First-principles data

r2SCAN run on Pd3Te4 (C2/m, No. 12) finished: D_calc = 8.33 g/cc, energy above the convex hull of competing phases = 12 meV/atom, atomization energy per atom = 3.40 eV atom⁻¹, electronic density of states at the Fermi level N(EF) = 0.44 per eV per atom